Crystal & Symmetry & System & measured & Theory & Remark & Result \\
\hline
monoclinic RaCaBr4 & No. 13 & - & - & HSE06 hybrid DFT & - & calculated band-gap energy 5.49 eV \\
orthorhombic NiIr2 & No. 71 & - & - & r2SCAN meta-GGA & - & interband imaginary permittivity ε″ at 3 eV 16; interband imaginary permittivity ε″ at 5 eV 6.7 \\
trigonal CuMgF6 & No. 149 & - & - & r2SCAN meta-GGA & - & splitting between the top valence band and the next same-spin band 0.35 eV; absolute VBM↑–VBM↓ separation 0.27 eV \\
(211) monoclinic Li2BaW2O8 surface & No. 15 & - & - & r2SCAN meta-GGA & - & surface energy σ 0.43 J/m2 \\
1T-LiTiS2 & - & - & - & r2SCAN + spin-orbit coupling & - & mL(Ti) with spins along the c direction -0.011 μ_B; m_orb(Ti) for M ∥ a -0.014 μ_B \\
triclinic MoH2Br6 & No. 2 & - & - & r2SCAN+U+rVV10 & - & effective hole mass parallel to a 0.89 mₑ; mh* (7° from b*) 1.3 mₑ \\
InAsSb (Sb fraction 0.0625)/AlGaSb (Al fraction 0.625) heterojunction, pseudomorphic on GaSb(001) & - & - & - & HSE06 + spin-orbit coupling & - & conduction band offset (second layer relative to the first layer) 1.39 eV; valence band offset (first layer relative to the second layer) -0.294 eV; calculated band gap of the first layer 0.208 eV; calculated band gap of the second layer 1.30 eV \\
hexagonal LaRh3Sn2 & No. 183 & - & - & r2SCAN meta-GGA & - & mean atoms-in-molecules (AIM) charge on La 1.53 e; mean atoms-in-molecules (AIM) charge on Rh -0.78 e; mean atoms-in-molecules (AIM) charge on Sn 0.40 e \\
tetragonal CaCdZn2Se4 & No. 121 & - & - & r2SCAN+rVV10 & - & bulk elastic modulus 53 GPa \\
cubic BaB6 & No. 221 & - & a = 4.28 Å (CaB6 type, X-ray diffraction) & RPBE & - & lattice parameter a 4.299 Å \\
monoclinic AgTeSe4 & No. 13 & - & - & r2SCAN+rVV10 & - & mean atoms-in-molecules (AIM) charge on Ag 0.34 e; mean atoms-in-molecules (AIM) charge on Te 0.55 e; mean atoms-in-molecules (AIM) charge on Se -0.22 e \\
orthorhombic CaPtSb & No. 62 & - & - & r2SCAN meta-GGA & - & volume-specific absorption cross-section σ_abs/V of a small sphere in H₂O (400–700 nm) 15 μm²/μm³; volume-specific absorption cross-section σ_abs/V of a small sphere in H₂O (700–1350 nm) 9.5 μm²/μm³ \\
CrPtPdNi & P2/m & - & - & DFT (PBEsol) & not the ground state & cell volume per atom 13.4 Å^3/atom \\
TiW7 & P4/mmm & - & - & DFT (PBEsol) & - & density of states within about 0.2 eV of the Fermi energy 0.385 states/eV per atom \\
orthorhombic Sn16O31 & No. 42 & gap: G0W0, wavelength: 589, thickness: 500 & - & r2SCAN meta-GGA & - & calculated Kane energy EP of the lowest direct interband transition 1.29 eV \\
tetragonal Fe2AlGe & No. 139 & - & - & DFT (PBEsol) & - & density of states within about 0.4 eV of the Fermi energy 0.871 states/eV per atom; spin polarization near the Fermi level -12.02 %; largest single-site spin moment (m_max) 0.275 μ_B; energy difference ΔE with respect to the P4/mmm arrangement having 67% dissimilar-atom pairs -12.51 meV per atom \\
TaNi2 & I4/mmm & - & - & r2SCAN meta-GGA & - & a-axis plasma energy 4.5 eV; c-axis plasma frequency 3.9 eV \\
rhombohedral KMg4As3 & No. 166 & - & - & TASK & - & calculated band-gap energy 2.08 eV \\
rhombohedral ScInSe2 & No. 160 & negative charge carriers (e⁻) & - & r2SCAN + spin-orbit coupling & The undoped crystal's own electrons and holes change the coefficient by 10 μV/K or more up to 10¹⁹ per cm³ at 300 K, up to 10²⁰ at 600 K and up to 10²⁰ at 900 K, and the second set's often at heavier doping and lower temperature too. Those values hang on the gap, and on giving electrons and holes the same relaxation time. r2SCAN usually makes a gap too narrow. HSE06 gives these bands a gap of 0.36 eV & maximum PF/τ at 300 K 13 ×10¹⁰ W/(m K² s); maximum PF/τ at 600 K 33 ×10¹⁰ W/(m K² s); maximum PF/τ at 900 K 51 ×10¹⁰ W/(m K² s) \\
BiSb3P4Te4 & P1 & - & - & MACE-MPA-0+D3(BJ) (machine-learned potential) & without LO-TO splitting & highest Γ-point phonon frequency 336 cm-1 \\
film of monoclinic HfS3(001) on tetragonal AlInAs2(100) [zincblende (110)] & - & - & - & r2SCAN+rVV10 with HSE06 band edges & - & valence band offset (film relative to the substrate) -1.36 eV; conduction band offset (film relative to the substrate) -0.824 eV \\
hexagonal La3AgSnS7 & No. 173 & - & - & r2SCAN meta-GGA & - & avg. on-site spring constant k of Ag 92 N/m; avg. on-site spring constant k of La 102 N/m; avg. on-site spring constant k of Sn 242 N/m; avg. on-site spring constant k of S 107 N/m \\
orthorhombic TiAlGe & No. 63 & - & - & r2SCAN meta-GGA & - & bulk elastic modulus 118 GPa \\
cubic Rb7NaSi8 & No. 205 & - & - & r2SCAN meta-GGA & - & r2SCAN-calculated gap in the absence of spin-orbit effects 2.07 eV \\